Within r2SCAN+rVV10 shifted to the HSE06 gap, C$_{8}$H$_{17}$N$_{5}$O$_{2}$ (P$\bar{1}$) is found to have a n$_{∞}$ of 1.65, an ε$_{inf}$ of 2.73, a refractive index at 589 nm of 1.68, a long-wavelength refractive-index anisotropy of 0.241, a Δn at 589 nm of 0.268 and an Abbe number (ν$_{d}$) of 38.